Calculated properties

Calculations on Ga2SrAs2 (space group R-3m) with r2SCAN+rVV10 yield an opaque-surface solar absorptance α_sol of 63 %, a luminous transmittance T_lum for a 10 nm thin film of 36 %, a width of the hyperbolic frequency range of 0.00 eV and a mean imaginary dielectric constant ε₂ due to interband transitions at wavelengths of 800 to 2500 nm of 1.4. With r2SCAN, we obtain for RbPbMoO5 (space group C2/c) an opaque-surface solar absorptance α_sol of 71 %, a luminous transmittance T_lum for a 10 nm thin film of 95 %, a width of the hyperbolic frequency range of 1.70 eV and a mean imaginary dielectric constant ε₂ due to interband transitions at wavelengths of 800 to 2500 nm of 0.67. With r2SCAN+rVV10, we obtain for Ag3AsSe4 (space group I-42m) an opaque-surface solar absorptance α_sol of 69 %, a luminous transmittance T_lum for a 10 nm thin film of 60 %, a width of the hyperbolic frequency range of 0.00 eV and a mean imaginary dielectric constant ε₂ due to interband transitions at wavelengths of 800 to 2500 nm of 7.9. Calculations on SnZrNiS3 (space group Cmcm) with r2SCAN+rVV10 yield an opaque-surface solar absorptance α_sol of 58 %, a luminous transmittance T_lum for a 10 nm thin film of 27 %, a width of the hyperbolic frequency range of 0.00 eV and a mean imaginary dielectric constant ε₂ due to interband transitions at wavelengths of 800 to 2500 nm of 3.8. With r2SCAN, we obtain for Bi2Pd2HfMg (space group I-42d) an opaque-surface solar absorptance α_sol of 53 %, a luminous transmittance T_lum for a 10 nm thin film of 22 %, a width of the hyperbolic frequency range of 0.00 eV and a mean imaginary dielectric constant ε₂ due to interband transitions at wavelengths of 800 to 2500 nm of 14. With r2SCAN, we obtain for PdS (space group P42/mmc) an opaque-surface solar absorptance α_sol of 57 %, a luminous transmittance T_lum for a 10 nm thin film of 23 %, a width of the hyperbolic frequency range of 0.00 eV and a mean imaginary dielectric constant ε₂ due to interband transitions at wavelengths of 800 to 2500 nm of 3.0. Calculations on BiTl2SbS4 (space group Imma) with r2SCAN+rVV10 yield an opaque-surface solar absorptance α_sol of 54 %, a luminous transmittance T_lum for a 10 nm thin film of 22 %, a width of the hyperbolic frequency range of 0.00 eV and a mean imaginary dielectric constant ε₂ due to interband transitions at wavelengths of 800 to 2500 nm of 4.4. Calculations on Ag5RbSe3 (space group P4/nbm) with r2SCAN yield an opaque-surface solar absorptance α_sol of 72 %, a luminous transmittance T_lum for a 10 nm thin film of 57 %, a width of the hyperbolic frequency range of 0.00 eV and a mean imaginary dielectric constant ε₂ due to interband transitions at wavelengths of 800 to 2500 nm of 2.6. Calculations on Bi2AuAgSr2 (space group P-6m2) with r2SCAN+rVV10 yield an opaque-surface solar absorptance α_sol of 53 %, a luminous transmittance T_lum for a 10 nm thin film of 15 %, a width of the hyperbolic frequency range of 0.00 eV and a mean imaginary dielectric constant ε₂ due to interband transitions at wavelengths of 800 to 2500 nm of 8.6. Calculations on NbFeEuCaO6 (space group F-43m) with r2SCAN+U yield an opaque-surface solar absorptance α_sol of 85 %, a luminous transmittance T_lum for a 10 nm thin film of 87 % and a mean imaginary dielectric constant ε₂ due to interband transitions at wavelengths of 800 to 2500 nm of 3.7. With r2SCAN, we obtain for DyPdAs (space group Pnma) an opaque-surface solar absorptance α_sol of 55 %, a luminous transmittance T_lum for a 10 nm thin film of 24 %, a width of the hyperbolic frequency range of 0.00 eV and a mean imaginary dielectric constant ε₂ due to interband transitions at wavelengths of 800 to 2500 nm of 11. With r2SCAN+rVV10, we obtain for BiNd2N (space group P4/nmm) an opaque-surface solar absorptance α_sol of 62 %, a luminous transmittance T_lum for a 10 nm thin film of 36 %, a width of the hyperbolic frequency range of 0.00 eV and a mean imaginary dielectric constant ε₂ due to interband transitions at wavelengths of 800 to 2500 nm of 9.5.